{"formula": "MoVP2", "sg": "No. 164", "xc": "PBEsol+DMFT", "largest persistent d-electron local moment in the paramagnet [μ_B]": 0.345, "highest instantaneous on-site magnetic moment of the d electrons [μ_B]": 1.895, "m*/m_band": 1.215}
{"formula": "C54-titanium disilicide", "case": "-1.2% uniaxial strain along [100]", "xc": "PBEsol+DMFT", "largest persistent d-electron local moment in the paramagnet [μ_B]": 0.077, "highest instantaneous on-site magnetic moment of the d electrons [μ_B]": 1.639, "m*/m_band": 1.096}